DFT results

| Formula | Space group | Functional | Remark | Result |
|---|---|---|---|---|
| intermetallic IrCo$_2$Pt | C2/m | SCAN | another spin order may be lower | net moment per formula unit 4.58 μB |
| intermetallic Fe$_3$Zn | Fm$\bar{3}$m | v2-sregTM | - | total magnetic moment 7.19 μB per formula unit |